r²SCAN+U+rVV10 predicts that tetragonal NaLiCoBr$_{4}$ (I$\bar{4}$, tetragonal) has a mean atomic volume of 28.8 Å³/atom.